Simulation summary

With HSE06+BSE, we obtain for TlBiF₆ (#148) an Eb (lowest direct exciton) of 1.361 eV and an E_opt (first bright exciton) of 1.624 eV.
Calculations on the (101) surface plane of La₅Ag₄Cu (#123) (thickness t = 7.2 Å) with HSE06 yield a computed VBM–CBM gap of 0.0 eV.
Calculations on Ti₂Mo₂CN₃ (#156) with HISS yield a highest spin magnetic moment among all atomic sites of 0.489 μ_B.
Calculations on Zr₆VSb₂ (#189) with r2SCAN + SOC yield a mL(V) with spins along the c direction of -0.029 μ_B.
With r2SCAN+rVV10, we obtain for C₁₀H₄Cl₅NO₂S (#2) an average volume of carbon atoms by Bader partitioning of 9.8 Å^3, an average volume of hydrogen atoms by Bader partitioning of 6.7 Å^3, an average volume of oxygen atoms by Bader partitioning of 15.9 Å^3, an average volume of nitrogen atoms by Bader partitioning of 7.1 Å^3, an average volume of sulfur atoms by Bader partitioning of 21.9 Å^3 and an average volume of chlorine atoms by Bader partitioning of 29.2 Å^3.
Calculations on positive charge carriers (holes) in AgTaWO₆ (#146) with HSE06 + SOC yield a Seebeck coefficient (1e+18 cm⁻³ doping, 900 K) of 835 μV/K, a Seebeck coefficient (1e+19 cm⁻³ doping, 900 K) of 637 μV/K, a Seebeck coefficient (1e+20 cm⁻³ doping, 900 K) of 438 μV/K and a Seebeck coefficient (1e+21 cm⁻³ doping, 900 K) of 239 μV/K.
Calculations on CaZn (#63) with r2SCAN yield a mean CLTE (100 K) of 16.0 10⁻⁶/K, a mean CLTE (200 K) of 19.6 10⁻⁶/K, a mean CLTE (300 K) of 20.0 10⁻⁶/K and a mean CLTE (400 K) of 21.0 10⁻⁶/K.
With PBEsol+DMFT, we obtain for SrRhBr6 (R-3m) a highest long-lived on-site d-electron moment in the paramagnetic (PM) phase of 0.653 μ_B and a largest instantaneous d-shell magnetic moment of 1.371 μ_B.
Calculations on ThSiO₄ (#141) with r2SCAN yield a maximum phonon frequency of 1038 cm-1, a highest longitudinal-optic mode frequency at the Brillouin zone centre of 1038 cm-1, a DOS-weighted average phonon frequency ωav of 428 cm-1, an equivalent Debye temperature for the first phonon frequency moment of 821 K, a max. phononic bandgap width of 187 cm-1 and a zero-point energy of 79.6 meV/atom.
With r2SCAN, we obtain for HfFePt₂ (#139) a hafnium electric field gradient (EFG) asymmetry parameter of 0.00, a Vzz(Fe) of 7.67 ×10²¹ V/m² and an iron electric field gradient (EFG) asymmetry parameter of 0.00.
With r2SCAN, we obtain for LaHfNi₂ (#123) a Bader partial charge averaged over La sites of 1.05 e, a Bader partial charge averaged over Hf sites of 1.46 e and a Bader partial charge averaged over Ni sites of -1.25 e.
Calculations on TiW₆Fe (#166) (double counting: fixed, bands: r2scan, kelvin: 600) with r2SCAN+DMFT at 600 K with a fixed double counting yield a DMFT magnetic-ion character of the band-edge states (lesser of the two edge values, 0 if there is no gap or a broad band defines it) of 0.00 %.
With r2SCAN, we obtain for LiRhSn4 (I4/mcm) an interband imaginary permittivity ε″ at 0.5 eV of 37, an interband imaginary permittivity ε″ at 0.75 eV of 28, an interband imaginary permittivity ε″ at 1 eV of 37, an interband imaginary permittivity ε″ at 1.25 eV of 55, an interband imaginary permittivity ε″ at 1.5 eV of 46 and an interband imaginary permittivity ε″ at 2 eV of 26.
With HSE06, we obtain for the point defect V_{O} in a-ZrSiO₄ (averaged over sites) (remark: this method failed its lab check; a learned potential made the glass) a (1+/2+) thermodynamic transition level above the valence band edge of 4.34 eV, a (1+/2+) thermodynamic transition level below the conduction band edge of 1.23 eV, a (0/1+) thermodynamic transition level above the valence band edge of 3.73 eV, a (0/1+) thermodynamic transition level below the conduction band edge of 1.83 eV, a (1−/0) thermodynamic transition level above the valence band edge of 5.02 eV and a (1−/0) thermodynamic transition level below the conduction band edge of 0.55 eV.
With vdW-DF-C09, we obtain for Al₆P₄SbAs (#21) a directional harmonic mean hole mass ⟨1/mh*⟩⁻¹ of 0.315 m0.
With r2SCAN+rVV10, we obtain for HfSiO₄(100) [I4₁/amd]/TiO₂(110) [P4₂/mnm] an interface separation energy of 0.747 J/m^2, a shortest interatomic distance across the interface of 2.09 Å and an interface dipole Δ of -0.490 eV.